1. Hf2S (hafnium sulfide) [P63/mmc]: DFT-PBEsol unit cell volume (Z = 2) 113.1 Å³, volume per atom 18.85 Å³
2. CaPtPdGa5 [Imm2]: DFT-r2SCAN unit cell volume 290.0 Å³, number of formula units Z 2, volume per atom 18.12 Å³
3. mullite-type Bi2Fe4O9: rev-vdW-DF2 unit cell volume 404.4 Å³, number of formula units Z 2
4. BeCu2SiTe4 [I-4]: DFT-PBEsol unit cell volume (16 atoms) 391.9 Å³
5. dimorphite (As4S3): r²SCAN+rVV10 unit cell volume 730.0 Å³, number of atoms in the cell 28
6. CaZnC2O6 [R-3]: DFT-PBE unit cell volume (hexagonal axes) 334.5 Å³, number of formula units Z 3, volume per atom 11.15 Å³
7. Sr2Ca2In2N [I41/amd]: DFT-PBEsol unit cell volume 747.3 Å³, number of atoms in the cell 28, volume per atom 26.69 Å³
8. LaBi2Pb intermetallic [P4/mmm]: DFT-PBEsol unit cell volume (4 atoms) 119.5 Å³
9. AlVO3 [R3c]: DFT (LDA) unit cell volume (hexagonal axes) 269.2 Å³, number of formula units Z 6, volume per atom 8.974 Å³
10. MgGeSb2O8 [C2/m]: DFT-PBEsol unit cell volume (Z = 2) 299.6 Å³, volume per atom 12.48 Å³
11. Ca2CO4 [Pnma]: MACE-MPA-0+D3(BJ) (machine-learned potential) unit cell volume 344.4 Å³, number of atoms in the cell 28, volume per atom 12.30 Å³
12. LaPt2GePb [Pmm2]: DFT-PBEsol unit cell volume (Z = 2) 214.3 Å³